C₃La₃W (Cmcm, no. 63) by r²SCAN (remark: metallic, and in good metals electrons carry most of the heat) -> bulk over shear modulus 2.14, longitudinal sound speed 4.52 km/s, transverse sound speed 2.42 km/s, mean sound speed 2.71 km/s, Debye temperature 296 K, minimum lattice thermal conductivity 0.70 W/(m K)
Se₄TaTi (P2/m, no. 10) by r²SCAN+rVV10 (remark: metallic, and in good metals electrons carry most of the heat) -> bulk over shear modulus 1.41, longitudinal sound speed 3.42 km/s, transverse sound speed 2.07 km/s, mean sound speed 2.28 km/s, Debye temperature 242 K, minimum lattice thermal conductivity 0.53 W/(m K)
F₁₂ORb₂Zr₃ (R3̄m, no. 166) by r²SCAN -> bulk over shear modulus 1.77, longitudinal sound speed 5.01 km/s, transverse sound speed 2.84 km/s, mean sound speed 3.16 km/s, Debye temperature 387 K, minimum lattice thermal conductivity 1.0 W/(m K)
Cl₂Cu₃O₄Sr₂ (I4/mmm, no. 139) by r²SCAN -> bulk over shear modulus 1.98, longitudinal sound speed 4.94 km/s, transverse sound speed 2.72 km/s, mean sound speed 3.03 km/s, Debye temperature 349 K, minimum lattice thermal conductivity 0.87 W/(m K)
IrTiZn₂ (Pmmn, no. 59) by r²SCAN (remark: metallic, and in good metals electrons carry most of the heat) -> bulk over shear modulus 2.48, longitudinal sound speed 4.88 km/s, transverse sound speed 2.50 km/s, mean sound speed 2.80 km/s, Debye temperature 344 K, minimum lattice thermal conductivity 0.94 W/(m K)
AsCaTi (P4/nmm, no. 129) by r²SCAN (remark: metallic, and in good metals electrons carry most of the heat) -> bulk over shear modulus 1.36, longitudinal sound speed 5.63 km/s, transverse sound speed 3.43 km/s, mean sound speed 3.79 km/s, Debye temperature 408 K, minimum lattice thermal conductivity 0.91 W/(m K)
La₄Mn₅O₂₂Si₄ (C2/m, no. 12) by r²SCAN+U -> bulk over shear modulus 2.44, longitudinal sound speed 6.54 km/s, transverse sound speed 3.37 km/s, mean sound speed 3.77 km/s, Debye temperature 491 K, minimum lattice thermal conductivity 1.4 W/(m K)
Al₈MgSr₃ (R3m, no. 160) by r²SCAN (remark: metallic, and in good metals electrons carry most of the heat) -> bulk over shear modulus 2.33, longitudinal sound speed 5.23 km/s, transverse sound speed 2.73 km/s, mean sound speed 3.06 km/s, Debye temperature 323 K, minimum lattice thermal conductivity 0.75 W/(m K)